{"compound": "KCoO2", "space_group": "P-3m1", "method": "r2SCAN+U", "unit cell volume (Z = 1) [Å³]": 44.48}